First-principles data

TiPtZn (P-3m1); r²SCAN; volume of the conventional unit cell 91.44 Å³; number of formula units Z 2
Pt4BSi (C2/m); r²SCAN; volume of the conventional unit cell (Z = 2) 170.2 Å³
ZnWO4 (P2/c); r2SCAN+rVV10; volume of the conventional unit cell 130.1 Å³; number of formula units Z 2; volume per atom 10.84 Å³
MoCo (P4/mmm); r²SCAN; volume of the conventional unit cell (2 atoms) 25.34 Å³
In3NAs2 (I-4m2); CHGNet 0.3.0+D3(BJ) (machine-learned potential) (remark: doubtful: it relaxed to a cell whose proportions differ from the given one's by over 8%); volume of the conventional unit cell (Z = 2) 281.0 Å³
Ir2CuPtAl4 (C222); r2SCAN-L; volume of the conventional unit cell (Z = 2) 222.0 Å³
Fe3CoPt3Ni5 (Pmm2); optB86b-vdW; volume of the conventional unit cell (Z = 1) 146.2 Å³
LaIr2Ge2 (I4/mmm); r²SCAN; volume of the conventional unit cell (10 atoms) 187.3 Å³
Ti3NbGaGe7 (Imm2); r²SCAN; volume of the conventional unit cell 386.9 Å³; number of atoms in the cell 24
KBa2Be2(BC4O12)(CO3)2 (C2); HSE; volume of the conventional unit cell (60 atoms) 771.0 Å³
calcite-type gallium borate; optB86b-vdW; volume of the conventional unit cell (hexagonal axes, 30 atoms) 262.2 Å³; volume per atom 8.740 Å³
L21 NbRu2Al; SevenNet-0 (machine-learned potential); volume of the conventional unit cell (16 atoms) 238.5 Å³
Co2NiAl3 (P4/mmm); PET-OMat-S (machine-learned potential); volume of the conventional unit cell 70.56 Å³; number of atoms in the cell 6; volume per atom 11.76 Å³
Sn6S5Te (C2/m); SevenNet-0 (machine-learned potential); volume of the conventional unit cell 639.7 Å³; number of atoms in the cell 24
HgBe7S5Se3 (P3m1); WC; volume of the conventional unit cell 263.3 Å³; number of formula units Z 1
Ti3NbN (Pm-3m); HSE; volume of the conventional unit cell 71.60 Å³; number of atoms in the cell 5